Simulation summary

ZrNbGe (0 0 1) (P4/nmm) by the study of adsorption in HSE06 (starting from r2SCAN's structures) => adsorption energy of C by HSE06 2.19 eV